Calculated properties

Within r2SCAN+rVV10, ScGa intermetallic [Cmcm] is found to have a modulus of elasticity in shear of 52 GPa and a Young's modulus E of 130 GPa. Within HSE06, potassium chromium tin oxide (KCr2SnO8) [P1] is found to have a calculated smallest direct band-gap energy Eg,dir of 1.87 eV and a calculated band gap with SOC of 1.84 eV. lithium gallium disulfide [I-42d] was studied in LDA, where its lowest optical phonon frequency at Γ (imaginary shown as negative) equals 108.7 cm^-1. Within r2SCAN, chalcopyrite copper indium disulfide [I-42d] is found to have an electron polaron coupling constant α of 0.148, an electron polaron stabilization energy of 5.2 meV, an electron polaron mass of 0.084 mₑ, a Fröhlich coupling constant α for holes of 0.483, a polaron binding energy for holes of 17 meV and an effective longitudinal optical phonon frequency of 35 meV. CNb2SeTe [P3m1] was studied in r2SCAN+rVV10, where its calculated band gap with SOC equals 0.00 eV. Within r2SCAN+U, calcium manganese hafnium oxide (Ca2MnHfO6) [P21/c] is found to have a magnetic moment per atom of 0.00 Bohr magnetons per atom. LaPd2Sn2 [I4/mmm] was studied in r2SCAN, where its average volume of lanthanum atoms by Bader partitioning equals 24.1 Å3, its average volume of palladium atoms by Bader partitioning equals 22.1 Å3 and its average volume of tin atoms by Bader partitioning equals 23.7 Å3. V5Ge2Si [I4/mcm] was studied in r2SCAN, where its average net Bader charge per V atom equals 0.76 e, its average net Bader charge per Ge atom equals -1.31 e and its average net Bader charge per Si atom equals -1.17 e.